DFT results

Formula & Space group & Case & Functional & Remark & Result \\
\hline
tetragonal MnCo$_{4}$Al$_{5}$ (110) & P4/mmm, tetragonal & 6.0 Å film & HISS & - & calculated band gap E$_{g}$ 0.00 eV \\
amorphous TiO$_{2}$-Y$_{2}$O$_{3}$ (molar ratio 78:22) & - & - & r2SCAN+rVV10 & a learned potential made the glass & harmonic heat capacity at 100 K 0.215 J/g·K; harmonic heat capacity at 150 K 0.343 J/g·K; harmonic heat capacity at 200 K 0.444 J/g·K; harmonic heat capacity at 250 K 0.518 J/g·K; harmonic heat capacity at room temperature 0.573 J/g·K; harmonic heat capacity at 400 K 0.642 J/g·K \\
tetragonal ZrCoIr$_{2}$ & P4/mmm, tetragonal & - & DFT (r2SCAN) & - & DOS at the Fermi level (SOC included) 0.64 per eV per atom; SOC-corrected cohesive energy 6.32 eV atom⁻¹ \\
monoclinic C$_{34}$H$_{28}$N$_{4}$ & C2/m, monoclinic & - & DFT (LDA) & - & calculated direct band gap 0.814 eV \\
monoclinic Y$_{2}$NiSnSe$_{6}$ & P2$_{1}$/m, monoclinic & - & r2SCAN+rVV10 & - & calculated density 6.09 g cm⁻³; decomposition energy ΔE$_{d}$ (compound minus competing phases) 84 meV atom⁻¹; cohesive energy 4.55 eV atom⁻¹ \\
rhombohedral NaClF$_{2}$ & R$\bar{3}$m, rhombohedral & - & DFT (r2SCAN) & - & V/N 16.8 Å3/atom \\
tetragonal CuHg$_{2}$AlSe$_{4}$ & I$\bar{4}$, tetragonal & vanadium at the Cu position, in the growth that favours it most & r2SCAN+rVV10 with HSE06 band edges & further charges may be stable & formation energy with the Fermi level at midgap 1.14 eV \\
rhombohedral K$_{4}$Pa$_{3}$NpSe$_{8}$ & R$\bar{3}$m, rhombohedral & - & r2SCAN+rVV10 & - & number of 5f electrons per neptunium atom in filled states 4.2; band center ε_5f − E$_{VBM}$ of occupied Np states -1.55 eV; number of 4p electrons per selenium atom in filled states 4.6; band center ε_4p − E$_{VBM}$ of occupied Se states -3.77 eV \\
N-terminated TaN(11$\bar{2}$1) (ε-TaN type)/Cd(0001) interface & - & - & r2SCAN+rVV10 & - & work of separation W$_{sep}$ 1.28 J/m²; work of adhesion (capped at twice the metal surface energy) 0.919 J/m²; Young–Dupré contact angle 0 deg; interfacial distance 2.06 Å \\
cubic MnFe$_{4}$Ru & F$\bar{4}$3m, cubic & - & DFT (r2SCAN) & - & distance between nearest iron atoms 2.36 Å; minimum iron–ruthenium bond distance d$_{min}$ 2.79 Å; minimum manganese–iron bond distance d$_{min}$ 2.79 Å \\
NbVS4 & Pmma & - & hybrid DFT (HSE06) & - & calculated band gap E$_{g}$ 0.60 eV \\
rhombohedral Sc$_{4}$Rh$_{2}$CoPd & R$\bar{3}$m, rhombohedral & neutral B in an interstitial position, 32-atom cell, from the pure elements & DFT (r2SCAN) & - & formation energy E$_{f}$ 1.02 eV \\
monoclinic Ag$_{2}$CuIn$_{2}$ & C2/m, monoclinic & - & DFT (PBEsol) & - & V/N 17.7 Å3/atom \\
monoclinic AgAs$_{2}$O$_{6}$ & C2/c, monoclinic & - & DFT (r2SCAN) & - & hole effective mass along [100] 1.8 m_0; m$_{h}$* along b 3.1 m_0; effective hole mass along the ab-plane normal 9.9 m_0 \\
Cu$_{3}$Al(001) [Pmmn]/K$_{2}$PdCl$_{4}$(111) [P4/mmm] interface & - & - & r2SCAN+rVV10 with HSE06 band edges & this method failed a lab check: a barrier's change between two metals on one substrate & n-type Schottky barrier height 0.50 eV; p-type Schottky barrier height 2.54 eV \\
rhombohedral cesium cadmium nitrite (CsCd(NO$_{2}$)$_{3}$) & R3, rhombohedral & - & DFT (r2SCAN) & - & elastic stiffness constant C$_{11}$ 53.8 GPa; elastic stiffness constant C$_{12}$ 26.2 GPa; elastic stiffness constant C$_{13}$ 25.7 GPa; elastic stiffness constant C$_{33}$ 51.5 GPa; elastic stiffness constant C$_{44}$ 16.1 GPa; elastic stiffness constant C$_{14}$ 2.7 GPa \\
MoP(0001) [P$\bar{6}$m2]/SiO$_{2}$(10$\bar{1}$0) [P3$_{2}$21] interface & - & - & r2SCAN+rVV10 & - & minimum distance across the interface d$_{min}$ 1.96 Å \\
Al2GaInAu4S8 & Amm2 & - & DFT (r2SCAN) & - & m$_{h}$* (harmonic average over directions) 0.985 m_0; median of the energy distribution of optical transitions 5.440 eV \\
tetragonal CrNi$_{14}$As & P4/mmm, tetragonal & - & r2SCAN with spin–orbit coupling & - & magnetocrystalline anisotropy (MCA) 0.011 meV per magnetic atom; magnetic anisotropy field H$_{K}$ 1.0 T; magnetic hardness parameter κ 1.26; theoretical limit of the magnetic energy product (BH)_max 20 kJ/m³; spin part of the magnetisation 0.32 T \\
CoPO3F·3H2O & P-1 & (101) surface, ending in 2 H (out of OH2) over O, FH, O (out of OH2) and OH & r2SCAN+U+rVV10 & - & surface energy γ 0.39 J/m² \\
hexagonal TbHTe (10$\bar{1}$1) & P$\bar{6}$m2, hexagonal & - & DFT (r2SCAN) & may be polar & surface energy γ 0.79 J/m² \\
C5H4O2 & Pna21 & - & r2SCAN+rVV10 & - & VB1–VB2 splitting 0.00 eV \\
tetragonal TaRuCo$_{2}$ & P4/mmm, tetragonal & +2.4% uniaxial strain along [100] & DFT (PBEsol) & - & lowest optical-branch frequency at the BZ center (negative for an imaginary mode) 141.5 cm⁻¹ \\
hexagonal Ti$_{2}$AlN & P6$_{3}$/mmc, hexagonal & - & r2SCAN+rVV10 & - & elastic stiffness c33 316 GPa; elastic stiffness c44 140 GPa; elastic stiffness c66 135 GPa \\